NiSnF6 in R-3 / PBEsol / volume of the conventional unit cell (hexagonal axes): 313.0 Å³ / number of formula units Z: 3 / volume per atom: 13.04 Å³
GaAl2P3 in P3m1 / GFN1-xTB (tight binding) / volume of the conventional unit cell (6 atoms): 130.6 Å³
rock-salt HfN in Fm-3m / PBE / volume of the conventional unit cell: 94.12 Å³ / number of atoms in the cell: 8
Al3GaN4 in Pm-3m / r2SCAN / volume of the conventional unit cell (8 atoms): 68.30 Å³
BiAsTe in Pnma / vdW-DF2 / volume of the conventional unit cell (12 atoms): 441.3 Å³
Ga6P5Sb in Cm / MACE-MPA-0+D3(BJ) (machine-learned potential) / volume of the conventional unit cell (Z = 2): 508.8 Å³
LaAlGe in P-6m2 / r2SCAN / volume of the conventional unit cell: 71.01 Å³ / number of formula units Z: 1
WSb2 in I4/mcm / PBEsol / volume of the conventional unit cell: 246.8 Å³ / number of atoms in the cell: 12 / volume per atom: 20.57 Å³
PbThF8 in Pc / r2SCAN+rVV10 / volume of the conventional unit cell: 273.6 Å³ / number of formula units Z: 2
W2VC2Si in Cm / r2SCAN+D3(BJ) / volume of the conventional unit cell (Z = 2): 136.9 Å³
RhN2 in Pnnm / r2SCAN / volume of the conventional unit cell (6 atoms): 55.16 Å³
YAgSeTe in R-3m / PBEsol / volume of the conventional unit cell (hexagonal axes, Z = 6): 626.0 Å³
B5N2P2Sb in R3m / HSE06 / volume of the conventional unit cell (hexagonal axes): 313.0 Å³ / number of formula units Z: 3
CuSnBi in P63mc / PBEsol / volume of the conventional unit cell (Z = 2): 143.4 Å³
ZrNb2Mo in Cmmm / PBEsol / volume of the conventional unit cell: 143.4 Å³ / number of formula units Z: 2
ZrPbB in R-3m / PBEsol / volume of the conventional unit cell (hexagonal axes): 320.9 Å³ / number of formula units Z: 6
AgAl5S8 in F-43m / r2SCAN / volume of the conventional unit cell: 1037 Å³ / number of formula units Z: 4
PtSSe in P-3m1 / rev-vdW-DF2 / volume of the conventional unit cell (6 atoms): 116.8 Å³ / volume per atom: 19.47 Å³
Ti3Ru3AsP2 in Cm / r2SCAN+rVV10 / volume of the conventional unit cell (Z = 4): 499.0 Å³ / volume per atom: 13.86 Å³
In2Te in P-3m1 / r2SCAN+rVV10 / volume of the conventional unit cell: 90.42 Å³ / number of formula units Z: 1
RbPbF3 in I4/mcm / HSEsol / volume of the conventional unit cell (Z = 4): 411.2 Å³ / volume per atom: 20.56 Å³
CV2 in P-3m1 / LDA / volume of the conventional unit cell: 31.05 Å³ / number of atoms in the cell: 3
Sc2RuCo in P4/mmm / SevenNet-0 (machine-learned potential) / volume of the conventional unit cell: 63.98 Å³ / number of formula units Z: 1
Ir2Cu2Ag in C2/m / PBEsol (remark: doubtful: it relaxed to a cell whose proportions differ from the given one's by over 8%) / volume of the conventional unit cell (Z = 2): 136.2 Å³